r2SCAN+rVV10 predicts that Li2Mg2Hg3Al2S9 (P1) has a cell volume per atom of 22.0 Å3/atom.